Calculated properties

When hexagonal perovskite WCr2Ba3O9 is calculated with r2SCAN+U, the K/G is 1.62, the speed of longitudinal sound waves is 6.02 km/s, the sound velocity vT (shear mode) is 3.50 km/s, the average acoustic velocity is 3.88 km/s, the Debye temp. is 489 K and the minimum lattice thermal conductivity is 1.3 W m⁻¹ K⁻¹.